Computed values

crystal; space group; system; experiment; functional; result
Cd4SSe2Te; P-4m2, #115; 2 GPa; -; B1WC; calculated band gap 1.33 eV
(310) IrAs3 surface; Im-3, #204; As termination above 2 As and 2 As and, on the other side, As termination above 2 Ir; -; DFT-r2SCAN; "mean surface energy 1.43 J/m²; mean tensile surface stress averaged over directions -0.2 N/m"
BaSrNF; R3m; -; -; DFT-HSE06; calculated band gap 2.47 eV
Ba2MnTaO6; Fm-3m, #225; -; -; MGGAC; net magnetic moment 0.40 μB/atom
CdI2-type ZrSe2; -; -; -; HSE06, with r²SCAN's spin-orbit correction; calculated band gap in the photodiode 0.83 eV
CdIn2S4; I-4, #82; -; CdIn2S4 (Fd-3m): hole mass 0.3 m_e; DFT-PBEsol; "hole mass (harmonic mean over directions) 0.399 m_e; shear modulus (Hill average) 16.08 GPa; Young's modulus (Hill average) 40.95 GPa; elastic constant C11 40.52 GPa; elastic constant C12 23.64 GPa; elastic constant C13 24.71 GPa"
Co4Ni4Rh; I4/mmm; -; -; DFT-r2SCAN; "nearest neighbours (Ni–Ni) 2.42 Å; nearest neighbours (Co–Co) 2.44 Å; nearest neighbours (Ni–Rh) 2.52 Å"
InGa2BSb4; P-4m2, #115; -; -; DFT (LDA); calculated band gap 0.00 eV